DFT results

We ran r2SCAN+U (on a learned potential's structures, which DFT didn't relax again where its forces were small, with any size correction from that potential's own relaxations) on MgNiMn3O8 (space group R-3m) and found that its Em(V_O) along the lowest-barrier path is 2.80 eV.